With r2SCAN, for its lowest face, we obtain for PbGd8O13 (space group R-3m) an E_surf of 0.08 J/m2 and an ionization potential of the surface of 5.01 eV.